Simulation summary

compound  space group  theory  result
In2NP  P-4m2, #115  DFT (r2SCAN)  conventional cell volume 81.01 Å³; number of atoms in the cell 4
Ir3Sn3Si4  Im-3m  DFT-PBE  conventional cell volume (Z = 4) 705.2 Å³; volume per atom 17.63 Å³
Ge2SSeTe2  Imm2  N12  conventional cell volume 288.1 Å³; number of atoms in the cell 12
Sr-Mg-Cu compound SrMgCu2  R-3m, #166  BEEF-vdW  conventional cell volume (hexagonal axes, Z = 3) 285.2 Å³; volume per atom 23.77 Å³